DFT results

MnZnSi₂O₆(1 1 0) surface (C2/c), terminated by O over Mn by r2SCAN+U => outer atoms move out from slab middle (O) 0.04 Å
Sn₂CaSe₃ (Immm), +1.5% shear deformation between [001] and [010] by AM05 => calculated band gap 0.5 eV